WC predicts that In1 Li1 Pd1 Zr1 (F-43m, cubic) has a unit cell volume of 272.3 Å³, a number of atoms in the cell of 16 and a volume per atom of 17.02 Å³. rev-vdW-DF2 gives hexagonal Ge2Sb2Te5 (P-3m1, trigonal) a unit cell volume of 271.3 Å³, a number of atoms in the cell of 9 and a volume per atom of 30.14 Å³. Stillinger-Weber (force field) gives Cd2Hg2ZnS5 (Cm) a unit cell volume of 477.1 Å³ and a number of atoms in the cell of 20. rVV10 predicts that CuAlCOCl4 (P-1) has a unit cell volume (Z = 2) of 366.6 Å³. r2SCAN+rVV10 predicts that Pb2 Te5 Tl2 Zr1 (P41, tetragonal) has a unit cell volume (40 atoms) of 1338 Å³. PET-OMAD-S (machine-learned potential) gives Cd3Hg3S5Se (P3m1) a unit cell volume of 307.0 Å³, a number of formula units Z of 1 and a volume per atom of 25.58 Å³. PBEsol gives Hf1 O4 Ti1 (P-4m2, tetragonal) a unit cell volume (6 atoms) of 61.76 Å³. r2SCAN predicts that Ba2 N1 Sb1 Sr1 (P4/mmm, tetragonal) has a unit cell volume of 158.6 Å³ and a number of formula units Z of 1.